| Crystal | Symmetry | System | Method | Result |
|---|---|---|---|---|
| Na3Ba3BiP2 (sodium barium bismuth phosphide) | No. 174 | sheared by +5.4% between the [0001] and [11-20] axes | DFT (PBEsol) | mean distance to the closest neighbouring atom 3.117 Å; minimum distance from P to its nearest neighbors 2.966 Å; longest P bond length in the first coordination shell 3.476 Å |
| NaCl-type yttrium arsenide | - | -4.5% biaxial strain parallel to (001), zero out-of-plane strain | DFT (PBEsol) | mean distance to the closest neighbouring atom 2.745 Å; minimum distance from Y to its nearest neighbors 2.745 Å; longest Y bond length in the first coordination shell 2.874 Å |